Simulation summary

Q: What does PBEsol+U give for sodium ferrite (Pna21)?
A: The hydrostatic piezoelectric coefficient d_h is 1.3 pC/N, the minimum principal converse piezoelectric coefficient d with the field along the polar axis is -8.9 pC/N, the highest piezoelectric charge constant in shear is 17.7 pC/N and the highest piezoelectric coupling k² for thickness-shear vibration is 10.7 %.